Computed values

rubidium lanthanum osmium oxide (Rb2LaOsO6) [#225]
functional: r2SCAN
energy above hull (E_hull): 11 meV per atom
cohesive energy: 5.12 eV atom⁻¹
D(EF): 0.38 per eV per atom
γ_bare: 8.9 mJ/(mol K²)
density: 6.29 g cm⁻³
formation energy per atom including spin-orbit coupling: -2.064 eV atom⁻¹